Simulation summary

Crystal, Method, Calculated electronic band gap [eV]
half-Heusler BiRhZr, HSE06, 1.34